Computed values

| Compound | System | Theory | Remark | Change in electron barrier height upon doping [eV] |
|---|---|---|---|---|
| As in place of Si at the interface of CoSi2(001) on Si(001), with half a plane of Co | 1.69×10¹⁴ per cm² | DFT (r2SCAN) | a nearly equal site gives another shift; an idealized interface; this method failed its lab check | -0.24 |